Calculated properties

r2SCAN+U+rVV10 predicts that CsNaFeBr4 (space group P-1, #2) has a distance to the convex hull of 68 meV/atom and a mass per unit volume of 3.81 g/cm3.
r2SCAN+rVV10 gives C15H13BrO4 (space group P-1) a distance to the convex hull of 230 meV/atom, a cohesion energy of 5.05 eV/atom and a mass per unit volume of 1.77 g/cm3.
DFT (r2SCAN) predicts that AcScO2S (space group P4mm, #99) has a distance to the convex hull of 57 meV/atom, a cohesion energy of 6.61 eV/atom, a mass per unit volume of 5.78 g/cm3 and a DFT+SOC formation energy of -3.366 eV/atom.
DFT (r2SCAN) predicts that RbPb2P5O15 (space group Pc, #7) has a distance to the convex hull of 10 meV/atom, a cohesion energy of 5.10 eV/atom, a mass per unit volume of 4.51 g/cm3 and a DFT+SOC formation energy of -2.206 eV/atom.
DFT (r2SCAN) predicts that KPdPaS3 (space group Cmcm, #63) has a distance to the convex hull of 0.0 meV/atom, a cohesion energy of 4.95 eV/atom, a mass per unit volume of 5.51 g/cm3 and a DFT+SOC formation energy of -1.588 eV/atom.
r2SCAN+rVV10 predicts that Na(H2S)(SeH) (space group C2/m, #12) has a distance to the convex hull of 54 meV/atom, a cohesion energy of 2.71 eV/atom and a mass per unit volume of 1.65 g/cm3.
r2SCAN+U gives Ba2CuPuO6 (space group I4/m) a distance to the convex hull of 3 meV/atom and a mass per unit volume of 7.75 g/cm3.
r2SCAN+U gives Tb2CuB8O16 (space group P21/c, #14) (remark: 4f levels left out) a distance to the convex hull of 23 meV/atom, a mass per unit volume of 4.52 g/cm3 and a total mag. moment w/o 4f contribution of 1 μB per formula unit.
r2SCAN+rVV10 predicts that K3Ce2ErS6 (space group C2/m, #12) (remark: 4f levels left out) has a distance to the convex hull of 7 meV/atom, a mass per unit volume of 3.89 g/cm3 and a total magnetic moment without the Er 4f contribution of 2 μB per formula unit.
r2SCAN+rVV10 gives LiCeEuSe3 (space group Cmcm, #63) a distance to the convex hull of 60 meV/atom, a cohesion energy of 4.77 eV/atom and a mass per unit volume of 5.75 g/cm3.
DFT (r2SCAN) predicts that RbNa2PuF6 (space group R3) has a distance to the convex hull of 67 meV/atom, a cohesion energy of 4.52 eV/atom, a mass per unit volume of 4.89 g/cm3 and a DFT+SOC formation energy of -3.372 eV/atom.
DFT (r2SCAN) predicts that Fr3CrH6 (space group Fm-3m, #225) has a distance to the convex hull of 0.0 meV/atom, a mass per unit volume of 5.79 g/cm3 and a DFT+SOC formation energy of -0.237 eV/atom.
r2SCAN+rVV10 gives Ag2ScAlSe4 (space group Pmn21, #31) a distance to the convex hull of 101 meV/atom, a cohesion energy of 4.04 eV/atom and a mass per unit volume of 4.90 g/cm3.
DFT (r2SCAN) gives La2CuSbS5 (space group Ima2, #46) a distance to the convex hull of 2 meV/atom, a cohesion energy of 4.77 eV/atom, a mass per unit volume of 5.31 g/cm3 and a DFT+SOC formation energy of -1.539 eV/atom.
DFT (r2SCAN) gives AlPO4 (space group P63mc) a distance to the convex hull of 25 meV/atom, a cohesion energy of 5.89 eV/atom and a mass per unit volume of 1.93 g/cm3. When AlPO4 (berlinite, P3121) is measured, the density is 2.64 g/cm³.
r2SCAN+rVV10 predicts that Cu(CO)(HSO4) (space group P21/c, #14) has a distance to the convex hull of 146 meV/atom, a cohesion energy of 4.56 eV/atom and a mass per unit volume of 2.76 g/cm3.